CaUSi₄ in Pmma, superlattice with 2/2 periodicity by PBEsol (remark: not the ground state) -> mean distance from Ca to its 12 nearest neighbours 3.056 Å